DFT results

SrIrGaSn in R3m by r2SCAN → states at Fermi level with spin-orbit coupling 0.65 per eV per atom
Y6CoIr in Pmc21 by r2SCAN → states at the Fermi level 0.96 per eV per atom
CeNaSe2 in R-3m by r2SCAN+rVV10 → field gradient Vzz (Na) 0.00 ×10²¹ V/m², field gradient Vzz (Se) 0.043 ×10²¹ V/m², field gradient's asymmetry (Se) 0.00
Ni3Fe7, (100) thin film, thickness ≈ 13 Å, indexed as {110} in the underlying cubic cell by BLYP → computed band gap 0.0 eV
4H-silicon carbide, substitutional chlorine on the carbon site paired with a nitrogen interstitial defect by HSE06 (remark: Cl_C–N_i(+2) is lower with its parts further apart; N_i can rearrange into a lower defect) → binding energy (positive if they attract) (Fermi level at the valence band's top) -1.79 eV
CsOH·3H2O in P21/c, (001) surface, CsH-terminated, with O beneath by r2SCAN+rVV10 → tensile surface stress averaged over directions 0.0 N/m
rocksaline WMgN2 by OFR2 (remark: doubtful) → electron effective mass 0.49 m_e
Ba8Y4CuMo3O24 in I4/m by HSE06 → volume 15 Å³/atom
Co2CuAl3 in P3m1 by PBEsol → density of states within about 0.2 eV of the Fermi level 0.691 states/eV per atom, spin polarisation near the Fermi level -46.21 %, largest spin moment on one atom 1.704 μB, magnetocrystalline anisotropy (positive for an easy axis) 0.039 meV/atom, magnetocrystalline anisotropy per volume (positive for an easy axis) 0.474 MJ/m³, orbital moment of the most magnetic element 0.086 μB
LiNa2SbCl6 in R3 by r2SCAN+rVV10 → mean Bader basin volume (Na) 9.2 Å³, mean Bader basin volume (Li) 3.9 Å³, mean Bader basin volume (Sb) 18.5 Å³, mean Bader basin volume (Cl) 33.0 Å³
Mg11Ba6F34 in P-1 by r2SCAN → electron effective mass 0.53 m_e
GaSc2C MAX phase by r2SCAN → interband ε2 (0.5 eV) 15, interband ε2 (0.75 eV) 18, interband ε2 (1 eV) 26, interband ε2 (1.25 eV) 18, interband ε2 (1.5 eV) 19, interband ε2 (2 eV) 13
zinc-blende Ge0.5Si0.5, substitutional cerium on the silicon site by r2SCAN with HSE06 band edges → transition level above valence band (+1/0) 0.61 eV, transition level below conduction band (+1/0) 0.49 eV, transition level above valence band (0/-1) 0.65 eV, transition level below conduction band (0/-1) 0.45 eV
Mo5Cu4O17 in P-1 by r2SCAN → elastic constant (C44) 38.7 GPa, elastic constant (C55) 31.1 GPa, elastic constant (C66) 39.2 GPa, elastic constant (C14) -3.4 GPa, elastic constant (C15) -3.9 GPa, elastic constant (C16) -6.1 GPa
KZnP3O9 in R3 by HSE06 → computed band gap 7.1 eV
monoclinic germanium phosphide in C2/m by r2SCAN+D4 → density 3.99 g/cm³ [experimental value: GeP (tetragonal high-pressure phase (distorted NaCl), quenched, I4mm): density 4.9 g/cm³ (X-ray density)]
Ni2HfSi3 in C2/m, neutral native hafnium interstitial, cell size N_atoms = 48 by r2SCAN+rVV10 → density of states within about 0.4 eV of the Fermi level 0.402 states/eV per atom
NaSnAsO7C in P21 by r2SCAN → nearest neighbours (C–O) 1.22 Å, nearest neighbours (As–O) 1.67 Å, nearest neighbours (Sn–O) 2.02 Å, nearest neighbours (Na–O) 2.36 Å
Pd3ZrSr2As4 in P-4m2 by r2SCAN → electrons per atom (filled shells, As 4p) 3.9, band centre from the Fermi level (filled shells, As 4p) -3.69 eV
Ga3Mo electrode on a-HfSiO4 by r2SCAN (remark: a learned potential made the glass) → work function of the parted electrode 4.334 eV, unrelaxed work of separation 0.463 J/m²
BiH4Cl in P21/m by r2SCAN+rVV10 shifted to the HSE06 gap → refractive index at long wavelengths 2.75, electronic permittivity 7.55, refractive index at 589 nm 2.52, birefringence at long wavelengths 1.273, birefringence at 589 nm 0.992, onset of direct absorption at 1 per μm 0.84 eV
BeCN2 in I-42d, +1.5% biaxial strain in (001), no Poisson relaxation by HSE06+BSE → binding energy of the lowest direct exciton 1.101 eV, energy of the lowest bright exciton 4.977 eV, refractive index at 589 nm with excitons 1.966
CuCaSF in P4/nmm, fluorine-site vacancy by HSE06 → transition level above valence band (+1/0) 2.11 eV, transition level below conduction band (+1/0) 0.78 eV
Al2Ga3In3Mg8Sr4N16 in Pm by r2SCAN → formation energy -0.8 eV/atom
monoclinic Ni3Sn4(20-1)/orthorhombic LaOS(111) interface by r2SCAN+rVV10 (remark: this method failed a lab check: work of separation) → work of separation 1.13 J/m²
Nb3LaBa3O12 in R3m by r2SCAN shifted to the HSE06 gap → refractive index at 589 nm (across c) 2.27, refractive index at 589 nm (along c) 2.20 [experimental value: Nb3LaBa3O12 (phase not stated): refractive index 2.27 (at 589 nm, middle principal value), refractive index 2.104 (at 589 nm, least principal value)]
ordered HfS1.75Se0.25, neutral sulfur-site vacancy (site 2 of 7) in a sheet, cell size N_atoms = 36 by HSE12 → electron affinity 4.6 eV
Sn2InCa3 in P4/mmm by r2SCAN → electrons per atom (filled shells, In 5s) 1.6, band centre from the Fermi level (filled shells, In 5s) -5.33 eV, electrons per atom (filled shells, In 5p) 2.6, band centre from the Fermi level (filled shells, In 5p) -1.75 eV, electrons per atom (filled shells, Sn 5s) 1.8, band centre from the Fermi level (filled shells, Sn 5s) -7.25 eV
CoK3Cl5 in I4/mcm by r2SCAN+U+rVV10 → mean Bader charge (K) 0.87 e, mean Bader charge (Co) 1.20 e, mean Bader charge (Cl) -0.76 e
Li2SbBr6 in Pnnm by r2SCAN+rVV10 → states at the Fermi level per eV per atom of its element (Sb 5s) 0.40, states at the Fermi level per eV per atom of its element (Sb 5p) 0.002, states at the Fermi level per eV per atom of its element (Br 4p) 0.22
Be3Cs2S4 in Ibam by r2SCAN shifted to the HSE06 gap → onset of direct absorption at 1 per μm 4.74 eV, computed onset above band gap 0.79 eV, onset of direct absorption at 10 per μm 5.74 eV, direct absorption at 589 nm 0.00 per μm, efficiency of an ideal solar cell 0.5 μm thick by direct absorption 0.0 %
Pt3Si in C2/m, (001) surface, terminated by a half layer of Pt, with Pt beneath by r2SCAN → outer atoms move out from slab middle (Pt) -0.41 Å